[r2SCAN meta-GGA] Ba2CaAg6 [#191]: bulk resistivity times mean free path along the axis where the product is largest = 31.5 ×10⁻¹⁶ Ω m²
[r2SCAN meta-GGA] MgPdAu6 [#187]: intraband plasma frequency = 6.53 eV, rms Fermi velocity ⟨v_F²⟩^(1/2) = 9.17 ×10⁵ m/s, resistivity–mean free path product (ρλ) = 11.4 ×10⁻¹⁶ Ω m², minimum plasma frequency = 6.28 eV, ω_p,max = 7.00 eV, resistivity–mean free path product along the best axis = 10.4 ×10⁻¹⁶ Ω m²
[r2SCAN+rVV10] SrSnAs2 [I4/mcm], (112) surface: surface energy σ = 0.72 J/m^2
[HSE06 hybrid DFT] SrInClBr2 (010) [#11], t_film = 9.4 Å: mean nearest-neighbour (NN) spacing = 2.960 Å, film thickness t from the outermost nuclear positions = 8.171 Å, shortest interatomic contact = 2.844 Å
[r2SCAN+rVV10 shifted to the HSE06 gap] ZrTiS6 [Pm]: theoretical E_onset − E_g = 0.20 eV, threshold energy for direct absorption of 10 per micrometer = 2.26 eV, 589 nm absorption coefficient due to k-conserving transitions = 3.2 per μm, theoretical maximum power conversion efficiency of a 0.5 μm thick solar cell from direct absorption = 24.0 %
[HSE06 hybrid DFT] CaCrF6 [#148]: maximum absolute local magnetic moment on Cr (atomic-sphere integration) = 1.64 Bohr magnetons
[r2SCAN+rVV10 with HSE06 band edges] P6_3/mmc Ti (0001) on P6_3mc AlN (10-10) (remark: this method failed a lab check: a barrier's change between two metals on one substrate): n-type Schottky barrier height = 2.48 eV, p-type Schottky barrier height = 3.17 eV
[r2SCAN+rVV10] CuV2Te4 [#227]: mean atomic volume = 24.9 A^3/atom
[r2SCAN meta-GGA] Gd7Rh3 [P63mc]: ΔH_f = -0.56 eV/atom
[r2SCAN+U] MgCrSi2O6 [P21/c]: Mg-site V_zz = -3.48 ×10²¹ V/m², η of the EFG at Mg = 0.36, unsigned quadrupole coupling constant (QCC) of Mg = 16.7 MHz, highest ν_NQR(Mg) = 4.90 MHz, Cr-site V_zz = -6.74 ×10²¹ V/m², η of the EFG at Cr = 0.10
[PET-OMAD-S (machine-learned potential)] Ir2CuAl4 [#166], under +2.25% shear between [1-100] and [11-20]: energy relative to the unstrained structure = 1.586 meV atom⁻¹, shear stress component = 1.519 GPa
[HSE06 hybrid DFT] CsLuCdBr6 [#149] (remark: without LO-TO splitting): top zone-centre optical mode = 172 cm^-1